Ir2S3 [R-3c] by r2SCAN+rVV10 -> cell volume V (hexagonal axes) 487.2 Å³, number of formula units Z 6
BaLiP [#194] by MACE-MPA-0 (machine-learned potential) -> cell volume V 153.3 Å³, number of atoms in the cell 6, volume per atom 25.55 Å³
Na2BH4Cl [#115] by r²SCAN -> cell volume V 98.40 Å³, number of formula units Z 1, volume per atom 12.30 Å³
Mn23Th6 [#225] by r²SCAN -> cell volume V 2126 Å³, number of atoms in the cell 116
Tl4HgS2 [#2] by PET-MAD-S 1.6+D3(BJ) (machine-learned potential) -> cell volume V (7 atoms) 225.7 Å³
WTiZrN3 [#156] by r²SCAN -> cell volume V (6 atoms) 62.95 Å³, volume per atom 10.49 Å³
Pb2CN2Cl2 [#12] by SG4 -> cell volume V (Z = 2) 293.1 Å³
InGa3As3P [Pm] by PET-OMat-S (machine-learned potential) -> cell volume V 195.6 Å³, number of atoms in the cell 8